Computed values

r2SCAN run on CaMg5Pd6 (P2/m, monoclinic) finished: energy above hull (E_hull) = 35 meV per atom, energy of cohesion = 3.61 eV per atom, Fermi-level density of states = 0.33 per eV per atom, bare linear specific-heat coefficient γb = 9.5 mJ/(mol K²), volumetric mass density = 6.66 g/cm3
r2SCAN run on TiMnCoSi (F-43m, cubic) finished: S_vib at 50 K = 1.6 J/(mol K), S_vib at 100 K = 12.4 J/(mol K), S_vib at 200 K = 48.0 J/(mol K), S_vib at 298 K = 79.2 J/(mol K), S_vib at 600 K = 143.2 J/(mol K), S_vib at 1000 K = 192.8 J/(mol K)
PBEsol+DMFT run on Co4Al3Ga5 (P-43m) finished: Sommerfeld constant = 26.47 mJ/(mol K²)
PBEsol+DMFT run on ZrIrNiSi2 (I-4m2, tetragonal) finished: Sommerfeld constant = 5.585 mJ/(mol K²)